DFT results

## Ti<sub>3</sub>Pt (No. 223)
SevenNet-0 (machine-learned potential) results
lowest zone-centre optic mode frequency (negative when imaginary): 70.81 cm⁻¹

## Ti3AlC (Pm-3m)
r2SCAN meta-GGA results
lowest zone-centre optic mode frequency (negative when imaginary): 222.5 cm⁻¹